Computed values

With r2SCAN meta-GGA, we obtain for Ba2YPtO6 (space group #225) an electronic density of states N(E_F) with SO coupling of 0.50 per eV per atom.
Calculations on Sc2AsTe(11-20) (space group #166) (slab thickness = 13.8 Å) with MS-B86bl (remark: doubtful: it includes the strain energy of another functional's geometry) yield a surface formation energy of 0.96 J/m^2.
With DFT-LDA, we obtain for ordered Sn0.3125Ge0.5625Si0.125 (space group #8) a mean density of states in a window of roughly ±0.4 eV centred on E_F of 0.083 states/eV per atom.
Calculations on Sr2Sc2O5 (space group P4/mmm) (-1% uniaxial strain along [100]) with DFT (PBEsol) yield a calculated minimum direct energy gap of 2.055 eV.
With r2SCAN meta-GGA, we obtain for Pr2MoC2 (space group #136) a perceptual lightness L* of 73, a CIELAB a* of 2, a CIELAB b* of 1 and a C* (CIELAB color) of 3.
Calculations on calcium zirconium sulfide (CaZrS3) (space group #62) with r2SCAN meta-GGA yield a 4d orbital population per Zr atom (occupied states) of 2.6, a 3p orbital population per S atom (occupied states) of 4.9 and a centroid of the occupied S 3p PDOS (E_VBM = 0) of -2.33 eV.
Calculations on SnGe3Se3Te(11-20) (space group #160) (slab thickness = 10.1 Å) with r2SCAN meta-GGA yield a surface formation energy of 0.28 J/m^2.
Calculations on Sc2Pt4GaAl (space group #123) with r2SCAN meta-GGA yield an unscreened Drude plasma energy of 6.20 eV, a lowest bare plasma energy over all polarisations of 6.13 eV, a lowest-energy plasmon of 14.21 eV, a plasmonic quality factor −ε_1/ε_2 at 633 nm of 1.6, a fraction of incident sunlight absorbed by an opaque specimen of 32 % and a luminous transmittance T_lum for a 10 nm thin film of 57 %.
Calculations on LaMg2Zn (space group #63) with r2SCAN meta-GGA yield a 5d orbital population per La atom (occupied states) of 2.9, an occupied La 5d band center relative to the Fermi level of -1.46 eV, a 4f orbital population per La atom (occupied states) of 0.1, an occupied La 4f band center relative to the Fermi level of -0.92 eV, a 3d orbital population per Zn atom (occupied states) of 10 and an occupied Zn 3d band center relative to the Fermi level of -7.30 eV.
Calculations on V6FeRu5 (space group #71) with r2SCAN meta-GGA yield a principal EFG component V_zz at the Fe site of 0.67 ×10²¹ V/m² and an asymmetry parameter of the electric field gradient at Fe of 0.64.
Calculations on K2Li2SiO4 (space group #2) with r2SCAN meta-GGA yield an energy above the hull (EAH) of 0.0 meV/atom, a cohesive energy of 4.74 eV/atom and a ρ of 2.59 g/cc.
With r2SCAN+rVV10, we obtain for InSbS3 (space group #12) a m_e* along b of 0.28 mₑ, an electron effective mass at 22° from the c axis of 0.64 mₑ and an electron effective mass along a direction 6° from [101] of 1.6 mₑ.
Calculations on Sc3FeC4 (space group #71) with r2SCAN meta-GGA yield a heat of formation of -0.50 eV/atom.
Calculations on TlSe2Cl6 (space group #15) with r2SCAN+rVV10 yield a total m_s (with SOC) of 1.00 μB per formula unit.
With PET-MAD-S 1.6 (machine-learned potential), we obtain for Hf5W (space group Cmmm) a heat of formation of 0.09 eV/atom.
Calculations on BaSr11Al4O16F4 (space group P422) with r2SCAN meta-GGA yield a highest LO frequency of the IR-active modes of 823 cm⁻¹.
With r2SCAN meta-GGA, we obtain for Y6Ir5 (space group #71) an interband part of Im ε(ω) at a photon energy of 0.5 eV of 71, an interband part of Im ε(ω) at a photon energy of 0.75 eV of 52, an interband part of Im ε(ω) at a photon energy of 1 eV of 50, an interband part of Im ε(ω) at a photon energy of 1.25 eV of 39, an interband part of Im ε(ω) at a photon energy of 1.5 eV of 21 and an interband part of Im ε(ω) at a photon energy of 2 eV of 9.4.
Calculations on Sr2TeI2 (space group #166) with BEEF-vdW yield a bulk modulus B_0 of 13 GPa.
Calculations on Cu2ZnO3 (space group #59) with r2SCAN meta-GGA yield a hole mass along the a-axis of 0.60 mₑ, an effective hole mass parallel to b of 8.3 mₑ and a c-axis hole effective mass of 19 mₑ.
With r2SCAN+rVV10, we obtain for Pm-3m PrB6(111) on P63/mmc MoSe2(0001) (remark: this method failed a lab check: work of separation) a work per unit area to separate the interface into two free surfaces of 0.44 J/m^2.
With r2SCAN+rVV10 with HSE06 band edges, we obtain for ZnO (10-10) [P63mc] covered by CaCrO4 (110) [I41/amd] a valence band step from the substrate to the film of -1.43 eV and a conduction band step from the substrate to the film of -0.391 eV.
With r2SCAN+rVV10, we obtain for I4/mcm Nb5Si3(101) on P63mc AlN(11-20) (remark: this method failed a lab check: work of separation) a work per unit area to separate the interface into two free surfaces of 2.61 J/m^2.
Calculations on Pd8CuSb2 (space group #71) with r2SCAN meta-GGA yield an absorption cross section per particle volume (C_abs/V) for a small sphere immersed in water, 400 to 700 nm of 19 μm²/μm³ and an absorption cross section per particle volume (C_abs/V) for a small sphere immersed in water, 700 to 1350 nm of 4.5 μm²/μm³.
Calculations on Ti3NiPd3As4 (space group #6) with r2SCAN meta-GGA yield a heat of formation of -0.74 eV/atom.